Simulation summary

Ba2Cl7Eu (P21/c) was studied in r²SCAN+rVV10, where its E_form equals -2.77 eV/atom. An As(Ga) center in As8Ga7In (F-43m) (site 24g at 0.0 0.25 0.25, in the growth that favours it most) was studied in r²SCAN with HSE06 band edges (remark: further charges may be stable), where its defect formation energy at the valence band maximum (q = +1) equals 0.78 eV and its defect formation energy at the valence band maximum (q = 0) equals 1.39 eV.